Formula, Symmetry, Theory, Result
Zn₆Sr₃As₂PSb₃, P31m, revPBE, conventional cell volume 391.5 Å³; number of atoms in the cell 15
Zn₄SO₃, P3m1, PBEsol, conventional cell volume 107.5 Å³; number of formula units Z 1; volume per atom 13.43 Å³
Cu₂Ca, P6/mmm, r2SCAN, volume of the unit cell (3 atoms) 57.96 Å³
IrSb, P6₃/mmc, optB86b-vdW, conventional cell volume (Z = 2) 78.84 Å³
Cu6Sn, R-3m, PBEsol, unit cell volume (hexagonal axes) 270.9 Å³; number of atoms in the cell 21
zinc-blende GaAs, F4̄3m, HSE06+D3, cell volume V (Z = 4) 176.6 Å³
Ta₃HfSi₄, Pmm2, PBEsol, unit cell volume (8 atoms) 128.3 Å³
ZnTa₂, Fmmm, vdW-DF-cx, volume of the unit cell 197.8 Å³; number of atoms in the cell 12; volume per atom 16.48 Å³
Al₂BaSe₂Te₂, Cccm, LDA, volume of the conventional unit cell 846.3 Å³; number of formula units Z 4
PbSbO₂I, Cmcm, rSCAN, unit-cell volume 438.0 Å³; number of atoms in the cell 20
Cs₆O₂BrI, P4/mmm, SevenNet-0 (machine-learned potential), volume of the unit cell 406.7 Å³; number of formula units Z 1; volume per atom 40.67 Å³
ordered CaSe₀.₅Te₀.₅, R3m, PBEsol+D3(BJ), unit-cell volume (hexagonal axes) 444.6 Å³; number of atoms in the cell 12
Cd2AsCl, P3m1, PBE, conventional cell volume 123.1 Å³; number of formula units Z 1
Li2AgAuTiS4, I222, rev-vdW-DF2, volume of the conventional unit cell 366.8 Å³; number of atoms in the cell 18
Sr2Cu2O5, P2/c, r²SCANh, unit cell volume 520.6 Å³; number of atoms in the cell 36
Ga₃IrRh₂Zr₃, P6̄2m, r2SCAN, unit cell volume (9 atoms) 153.3 Å³; volume per atom 17.03 Å³
PdTiZr, Cmcm, HSE06, unit cell volume (Z = 4) 216.0 Å³
CaRbF₃, Pm3̄m, LDA+U, unit cell volume (Z = 1) 82.65 Å³
La₄B₂O₃N₂, Cm, PBEsol, cell volume 312.3 Å³; number of formula units Z 2
InAu₂La, P6₃/mmc, r2SCAN, unit cell volume (Z = 2) 190.8 Å³
Au2AgCu, Cmmm, PBEsol, volume of the conventional unit cell 124.8 Å³; number of formula units Z 2
PtPdH₆, R3̄, TM, "unit cell volume (hexagonal axes, Z = 3) 187.6 Å³"
Pt₂Ru₄WTa, C2/m, r2SCAN, volume of the conventional unit cell (Z = 2) 233.1 Å³
ordered Ba₂Cu₂Te₀.₅S₀.₅Se₂, P1̄, MACE-MPA-0 (machine-learned potential), unit cell volume 375.1 Å³; number of atoms in the cell 14
In₂Ni₂LaB, P4/mmm, PBEsol, unit cell volume (Z = 1) 102.4 Å³
NiZrGe, Pnma, HSE06, cell volume V 185.6 Å³; number of atoms in the cell 12
Sn₂Sc₆O, P3̄m1, r2SCAN, unit cell volume 179.3 Å³; number of formula units Z 1; volume per atom 19.92 Å³
rock-salt TiN, Fm3̄m, PBE, conventional cell volume 76.91 Å³; number of formula units Z 4; volume per atom 9.614 Å³
Ge3As4, I-43d, r2SCAN, cell volume V (28 atoms) 648.9 Å³; volume per atom 23.18 Å³
Au₂BaS₂, I4₁/amd, r2SCAN, unit cell volume 541.6 Å³; number of formula units Z 4; volume per atom 27.08 Å³
Dy3Ga4, Immm, r2SCAN, volume of the conventional unit cell 313.5 Å³; number of formula units Z 2
Ba₂H₂Br₃Cl, Pm, r2SCAN, cell volume V 224.8 Å³; number of atoms in the cell 8